LiPd [P-6m2] by MACE-MPA-0 (machine-learned potential) → unit-cell volume (2 atoms) 28.85 Å³, volume per atom 14.43 Å³
Rb2ZnI3Cl [Immm] by SevenNet-l3i5 (machine-learned potential) → volume of the conventional unit cell 551.8 Å³, number of formula units Z 2